First-principles data

In-Au-Sn compound In3AuSn (Cm) by MACE-MPA-0 (machine-learned potential) (remark: doubtful: it relaxed to a cell whose proportions differ from the given one's by over 8%) → unit cell volume 257.9 Å³, number of formula units Z 2
InLa4SbS9 (P41212) by HSEsol → unit cell volume 2927 Å³, number of atoms in the cell 120
hafnium zirconium titanium nitride (HfZrTiN3) (P3m1) by PBE → unit cell volume (6 atoms) 67.02 Å³
Hg2CdSSe2 (Cmc21) by PET-MAD-S 1.6+D3(BJ) (machine-learned potential) → unit cell volume (Z = 4) 666.2 Å³, volume per atom 27.76 Å³
zirconium platinum nickel silicide (Zr2PtNi3Si4) (P-4m2) by PET-OMat-S (machine-learned potential) → unit cell volume 143.0 Å³, number of formula units Z 1
iridium palladium silicide (IrPdSi2) (P4/mmm) by PET-OMat-S (machine-learned potential) → unit cell volume 55.60 Å³, number of atoms in the cell 4, volume per atom 13.90 Å³
Cu2ZnSnSe4 (I-42m) by vdW-DF2 → unit cell volume 422.6 Å³, number of atoms in the cell 16
SrInGaO4 (Imma) by r2SCAN → unit cell volume (28 atoms) 385.5 Å³
Ca-Ag-Al compound Ca6AgAl2 (Immm) by r2SCAN → unit cell volume 1164 Å³, number of atoms in the cell 36
yttrium magnesium sulfide (Y2Mg7S10) (C2/m) by HSE06 → unit cell volume (Z = 2) 745.6 Å³
Ti-Ta-Mo compound TiTa2Mo6 (P-31m) by HSE12s+SOC → unit cell volume 143.0 Å³, number of atoms in the cell 9, volume per atom 15.89 Å³
scandium hafnium carbide (Sc6Hf21C25) (R-3m) by PBEsol → unit cell volume (hexagonal axes) 1989 Å³, number of atoms in the cell 156
copper silver tungsten sulfide (CuAgWS4) (I222) by LDA → unit cell volume (14 atoms) 292.8 Å³, volume per atom 20.91 Å³
Ti-Pt-Au-Li compound TiPtAuLi (I-4m2) by PBEsol → unit cell volume 118.5 Å³, number of atoms in the cell 8
Hg6S2TeSe3 (P1) by HSE06 → unit cell volume (12 atoms) 350.1 Å³
tungsten arsenide (WAs2) (C2/m) by PET-OMat-S (machine-learned potential) → unit cell volume (Z = 4) 208.3 Å³